| Formula | Space group | Method | Remark | Result |
|---|---|---|---|---|
| InBiPb2S5 | #36 | r²SCAN | - | cell volume (36 atoms) 917.3 Å³ |
| TlNbSe3 | P63mc | r2SCAN+rVV10 | - | cell volume 268.6 Å³; number of atoms in the cell 10 |
| Ge2BiSbSe5 | #8 | PET-OMat-S (machine-learned potential) | - | cell volume (18 atoms) 502.7 Å³; volume per atom 27.93 Å³ |
| Mn2Fr2Br5Cl | #38 | HSE | not the ground state | cell volume 697.6 Å³; number of formula units Z 2 |
| YLa2Sb3O8I2 | #107 | r²SCAN | - | cell volume 593.0 Å³; number of atoms in the cell 32 |
| L12 Pt3Fe | Pm-3m | MACE-MPA-0 (machine-learned potential) | not the ground state | cell volume (4 atoms) 59.82 Å³ |
| antiperovskite Ca3SnO | Pm-3m | LDA | - | cell volume 104.0 Å³; number of formula units Z 1 |
| GeSnO2 | #99 | LDA | - | cell volume (4 atoms) 58.55 Å³; volume per atom 14.64 Å³ |
| D023 Al3Hf | - | GGA-PBEsol | - | cell volume (Z = 4) 268.0 Å³ |
| PtFe | #221 | EAM (force field) | not the ground state | cell volume (2 atoms) 24.60 Å³; volume per atom 12.30 Å³ |
| CuDyBaTe3 | #63 | r2SCAN+rVV10 | - | cell volume 737.3 Å³; number of formula units Z 4 |
| Cu3Ni2 | #12 | PET-OMat-S (machine-learned potential) | - | cell volume 112.9 Å³; number of atoms in the cell 10; volume per atom 11.29 Å³ |
| RhSc5 | #63 | GGA-PBE | - | cell volume (24 atoms) 537.4 Å³ |
| Cu3Al | Pmmn | PET-MAD-S 1.6 (machine-learned potential) | - | cell volume 96.24 Å³; number of atoms in the cell 8 |
| PtB | #194 | GGA-PBEsol | - | cell volume (4 atoms) 43.37 Å³ |
| MoCa | #63 | r²SCAN | - | cell volume 4659 Å³; number of formula units Z 80 |